r2SCAN + SOC predicts that SrLaCuTe3 [Cmcm] has a r2SCAN gap with the coupling of 0.93 eV.
r2SCAN + SOC gives Tl3MgIn3Br8 [R-3m] a r2SCAN gap with the coupling of 1.93 eV.
r2SCAN + SOC predicts that PbBi4S7 [Cm] has a r2SCAN gap with the coupling of 0.53 eV.
r2SCAN + SOC gives Ca2GaVO6 [P21/c] a r2SCAN gap with the coupling of 2.20 eV.